Computed values

According to GGA-PBEsol, V3Co in Pm-3n has a cell volume of 96.50 Å³ and a number of formula units Z of 2. According to r²SCAN, GaAl2C in P3m1 has a cell volume (4 atoms) of 55.64 Å³. At the r²SCAN level, Co4Pt20BP3 in P4/mmm shows a cell volume of 409.6 Å³ and a number of atoms in the cell of 28. At the r²SCAN level, Co5Te6 in R-3 (remark: doubtful: a missing or small moment may come from starting with too little spin, or none) shows a cell volume (hexagonal axes) of 618.5 Å³ and a number of formula units Z of 3. According to PET-MAD-S 1.6 (machine-learned potential), La2Pd2Sn in P4/mbm has a cell volume (Z = 2) of 249.3 Å³. According to r²SCAN, Mg2SnS2Te in P3m1 has a cell volume of 136.3 Å³, a number of atoms in the cell of 6 and a volume per atom of 22.72 Å³. According to r²SCAN, FePt2Sb in I4/mmm has a cell volume of 128.6 Å³, a number of formula units Z of 2 and a volume per atom of 16.07 Å³. At the Hartree-Fock level, Ba2UNiO6 in Fm-3m shows a cell volume of 608.7 Å³ and a number of formula units Z of 4. According to r²SCAN, rutile vanadium(IV) oxide in P42/mnm has a cell volume (6 atoms) of 58.34 Å³. According to PET-MAD-S 1.6 (machine-learned potential), ScRu in R-3m has a cell volume (hexagonal axes) of 97.87 Å³ and a number of formula units Z of 3. According to r²SCAN, La3Au2Si4 in C2/m has a cell volume (18 atoms) of 411.7 Å³. According to PBEsol+D3, Ga2Al2S2TeSe3 in P1 has a cell volume of 238.7 Å³ and a number of formula units Z of 1. At the DFT-LDA level, In3SbTe6 in Pm shows a cell volume of 299.7 Å³ and a number of atoms in the cell of 10. At the DFT-LDA level, CrMnSe2 in P4/mmm shows a cell volume (4 atoms) of 67.30 Å³. According to r²SCAN, Tl2AgNp3O12 in R-3m has a cell volume (hexagonal axes, Z = 3) of 898.0 Å³ and a volume per atom of 16.63 Å³. According to r²SCAN, pyrite-type platinum diphosphide in Pa-3 has a cell volume (Z = 4) of 188.0 Å³. According to r2SCAN+rVV10, PbBiScSe4 in P2/m has a cell volume (7 atoms) of 203.4 Å³ and a volume per atom of 29.06 Å³. According to HISS, Sn3SeTe2 in C2/m has a cell volume (12 atoms) of 374.9 Å³. According to r²SCAN, SrIr2Al9 in I41/amd has a cell volume (Z = 4) of 807.4 Å³ and a volume per atom of 16.82 Å³. According to MS-PBEl, CaPb2MoO6 in C2/m has a cell volume of 292.9 Å³ and a number of atoms in the cell of 20. According to rev-vdW-DF2, Re2Al in I4/mmm has a cell volume of 85.80 Å³ and a number of formula units Z of 2. According to PET-MAD-S 1.6 (machine-learned potential), MgLiCuZn in F-43m has a cell volume (Z = 4) of 239.6 Å³ and a volume per atom of 14.98 Å³. According to PET-MAD-S 1.6+D3(BJ) (machine-learned potential), rock-salt barium monotelluride in Fm-3m has a cell volume of 342.9 Å³ and a number of formula units Z of 4. According to r2SCAN+rVV10, K3Po2 in C2/c has a cell volume of 796.8 Å³ and a number of atoms in the cell of 20.